First-principles data

Ta2Se (P4/nmm), sheet, 2 layers | r²SCAN+D3(BJ) | cleavage energy 0.76 J/m²
BaSrInSbO₆ (F4̄3m) | r2SCAN meta-GGA | volume 13.9 Å³ per atom